DFT results

PBE run on Ba2NdBiO6 in C2/m (remark: 4f moments left out) finished: net moment = 0.00 μB/formula unit
r²SCAN run on NiMnSc₂O₆ in P2₁/c (remark: not the ground state) finished: net moment = 5.0 μB/formula unit
r2SCAN+rVV10 run on Bi₃Sn₈Cu₉ in R3̄m finished: net moment = 0.00 μB/formula unit
SCAN+rVV10 run on CuAl2-type iron digermanide (remark: other calculations of this phase find no net moment) finished: net moment = 1.45 μB/formula unit
r²SCAN run on pyrite-type NiS2 in Pa-3 finished: net moment = 0.00 μB/formula unit
MS-B86bl run on NiPdCo₃ in R3m (remark: another spin order may be lower) finished: net moment = 6.38 μB/formula unit
r²SCAN run on CrFe4Rh in F-43m finished: net moment = 15.26 μB/formula unit
r²SCAN run on TlInB₂O₆ in R32 finished: net moment = 0.00 μB/formula unit
PBEsol run on Ba(OH)Cl·2H2O in P4/nmm finished: net moment = 0.00 μB/formula unit
r2SCAN+rVV10 run on ReMoTe₄ in P6̄m2 (remark: another spin order may be lower) finished: net moment = 0.99 μB/formula unit
HSE06 run on barium chlorate (Ba(ClO₃)₂) in Fdd2 finished: net moment = 0.00 μB/formula unit
r²SCAN run on ZrTi5N2 in P3m1 finished: net moment = 0.00 μB/formula unit